Calculated properties

crystal	space group	system	method	result	measured
Pd14CuIn	No. 38	-	DFT-r2SCAN	average partial charge on palladium by Bader partitioning -0.08 e; average partial charge on copper by Bader partitioning 0.23 e; average partial charge on indium by Bader partitioning 0.85 e	-
Rb3Mn2Br8	R-3m	-	r2SCAN+U+rVV10	4p orbital population per Rb atom (occupied states) 6.0; Rb 4p-band center vs. EF (occupied states) -9.76 eV; 3d orbital population per Mn atom (occupied states) 5.2; Mn 3d-band center vs. EF (occupied states) -3.21 eV; 4p orbital population per Br atom (occupied states) 5.6; Br 4p-band center vs. EF (occupied states) -1.71 eV	-
Ga2GeO5	No. 58	-	r2SCANh	calculated minimum vertical gap between the valence and conduction bands 4.30 eV; volumetric mass density 4.98 g/cm³; formation energy with respect to competing phases 12 meV/atom	density 4.98 g/cm³
Y2MoTiO7	I41/a	random alloy	r2SCAN+U	alloy mixing energy E_mix 5.9 meV/atom; regular-solution coefficient of the mixing energy 0.130 eV per shared site; net spin moment ms 0.18 μB per atom; volumetric mass density 5.42 g/cm³; volume expansion relative to Vegard's rule 0.1 %	-